LiTiIn4 intermetallic (space group Pmmm); r2SCAN; largest site-resolved magnetic moment: 1.32 Bohr magnetons; spontaneous magnetization: 0.00 T; abs(P(EF)): 0.0 %; ferromagnetic stabilization energy relative to the lowest competing magnetic order: -54 meV per magnetic atom